DFT results

Formula, Symmetry, Theory, Result
Sr3Ni2In3, C2/m, DFT (r2SCAN), volume-normalized absorption cross section of a small nanosphere in water (400–700 nm) 28 μm²/μm³; volume-normalized absorption cross section of a small nanosphere in water (700–1350 nm) 6.6 μm²/μm³
Hf2Co5B4 (hafnium cobalt boride), #69, r2SCAN with spin–orbit coupling, magnetic anisotropy energy density 0.35 MJ/m³; MAE 0.062 meV per magnetic atom
Ti-V-Co compound TiV2Co9, #123, DFT (r2SCAN), titanium 3d density of states at the Fermi energy per eV per titanium atom 0.14; vanadium 3d density of states at the Fermi energy per eV per vanadium atom 0.27; cobalt 3d density of states at the Fermi energy per eV per cobalt atom 0.89
Zr-Ni-Ga compound Zr2Ni3Ga5, #36, DFT (r2SCAN), density of states at the Fermi level 0.36 per eV per atom